Computed values

A15 Mo3Al (Pm-3n) was studied in PBEsol, where its mean linear thermal expansion coefficient at 300 K equals 5.823 10⁻⁶/K, its mean Grüneisen parameter at 300 K equals 1.661, its heat capacity at constant pressure at 300 K equals 91.16 J/(mol K) and its entropy at 298.15 K equals 100.28 J/(mol K). Experimentally, it has a linear thermal expansion coefficient of 7.7 10⁻⁶/K. B2 AlRu (Pm-3m) was studied in LDA, where its mean linear thermal expansion coefficient at 300 K equals 7.621 10⁻⁶/K, its mean Grüneisen parameter at 300 K equals 1.835, its heat capacity at constant pressure at 300 K equals 45.68 J/(mol K) and its entropy at 298.15 K equals 50.32 J/(mol K).